Calculated properties

According to BLYP, RuNb₂Ta₂ (space group I4/mmm) has a volume of the unit cell of 179.5 Å³ and a number of atoms in the cell of 10.
At the PBE+U level, AlFeMg₃O₆ (space group R3m) shows a unit cell volume (hexagonal axes, 33 atoms) of 367.6 Å³.
At the PBE+U level, Fe2SiO5 (space group Cmc21) shows a unit cell volume of 345.6 Å³ and a number of atoms in the cell of 32.
According to r²SCAN, Ba4In6O13 (space group Iba2) has a conventional cell volume of 1454 Å³ and a number of atoms in the cell of 92.
At the RPBE level, B2 LiMg (space group Pm-3m) shows a unit cell volume of 41.94 Å³ and a number of formula units Z of 1.
According to GGA-PBEsol, chalcopyrite copper indium diselenide (space group I-42d) has a cell volume V of 385.1 Å³, a number of atoms in the cell of 16 and a volume per atom of 24.07 Å³.
According to GGA-PBEsol, In₄BaSb₂ (space group C2/m) has a cell volume V of 417.7 Å³ and a number of formula units Z of 2.
According to r²SCAN, TiSi2-type Al₂Ru has a cell volume (Z = 8) of 329.8 Å³.
At the DFT-LDA level, GeSiO₄ (space group Cmmm) shows a unit-cell volume of 101.9 Å³, a number of formula units Z of 2 and a volume per atom of 8.488 Å³.
At the r2SCAN+rVV10 level, Ca₂Sr₂NF₅ (space group Immm) shows a volume of the unit cell (20 atoms) of 324.4 Å³.
According to GGA-PBEsol, Mg2Rh3Sb (space group R-3m) has a unit cell volume (hexagonal axes, Z = 3) of 307.3 Å³.
According to r²SCAN, rhombohedral chromium(III) sulfide has a unit-cell volume (hexagonal axes) of 516.6 Å³ and a number of formula units Z of 6.
At the SOGGA level, TaNi5 (space group P2/m) shows a unit cell volume (Z = 1) of 67.85 Å³.
According to GGA-PBEsol, IrZrSr₃O₇ (space group I4mm) has a cell volume of 332.4 Å³ and a number of atoms in the cell of 24.
At the r²SCAN level, Ge₂N (space group P2₁/c) shows a cell volume V of 237.6 Å³ and a number of formula units Z of 4.
According to r2SCAN+rVV10, tetradymite-type Sb₂Te₂Se has a unit cell volume (hexagonal axes, 15 atoms) of 465.8 Å³.
According to GGA-PBE, CoZr₄Sb (space group P4/mcc) has a unit cell volume (Z = 2) of 250.7 Å³.
According to r²SCAN, MoSrSiO₆ (space group P2/c) has a unit-cell volume (Z = 4) of 514.4 Å³.
At the r²SCAN level, ThY₃P₄ (space group Cmmm) shows a unit-cell volume of 376.6 Å³, a number of atoms in the cell of 16 and a volume per atom of 23.54 Å³.
At the PET-OMat-S+D3(BJ) (machine-learned potential) level, Ca3MnO4 (space group C2/m) shows a unit cell volume (16 atoms) of 209.1 Å³.
At the GGA-PBEsol level, Ti₂HfN₃ (space group P-3m1) shows a volume of the conventional unit cell (6 atoms) of 60.14 Å³.
According to PET-OMat-S (machine-learned potential), Ir₃Fe (space group Pm-3m) has a unit cell volume (4 atoms) of 55.65 Å³.
At the r2SCAN+D4 level, C₂₀H₂O₁₀N₂₀Se₁₈ (space group P-1) shows a volume of the unit cell of 1144 Å³ and a number of atoms in the cell of 70.
At the r²SCAN level, Bi₂CaSiO₆ (space group P2₁/m) shows a unit cell volume (20 atoms) of 279.6 Å³.